Simulation summary

Formula & Space group & Functional & Result \\
\hline
Sc10Sn3Te3 & P-62m & r²SCAN & unit-cell volume 368.8 Å³; number of formula units Z 1; volume per atom 23.05 Å³ \\
Ga2Sb4N3As3 & Pmm2 & LDA & conventional cell volume 232.3 Å³; number of atoms in the cell 12 \\
MgSc2O & R-3m & GGA-PBEsol & volume of the conventional unit cell (hexagonal axes) 202.2 Å³; number of atoms in the cell 12 \\
CdAgCu & I4mm & HISS+SOC & volume of the unit cell 99.81 Å³; number of atoms in the cell 6 \\
ThUOs4 & F-43m & r²SCAN & unit cell volume 442.1 Å³; number of atoms in the cell 24; volume per atom 18.42 Å³ \\
Lu5CN4 & I4/m & r²SCAN & cell volume 269.8 Å³; number of atoms in the cell 20; volume per atom 13.49 Å³ \\
Sr2(CO3)(OH)2 & Cmcm & HSE06+D3 & conventional cell volume 522.0 Å³; number of atoms in the cell 40 \\
alpha-NaFeO2-type SrHfN2 & - & AM05 & unit cell volume (hexagonal axes) 169.0 Å³; number of atoms in the cell 12 \\